First-principles data

With PET-MAD-S 1.6 (machine-learned potential), we obtain for Ca2N2Se (C2/c, No. 15) a volume of the conventional unit cell of 375.3 Å³ and a number of atoms in the cell of 20.
With PBEsol, we obtain for Mg6As3P (R-3m) a volume of the conventional unit cell (hexagonal axes) of 686.4 Å³ and a number of atoms in the cell of 30.